Calculated properties

At the r2SCAN level, Sr2Rh2Zn3 (C2/m, monoclinic) shows a spectral width of the hyperbolic regime of 0.00 eV and a mean ε2 over 800–2500 nm (interband only, no Drude term) of 37.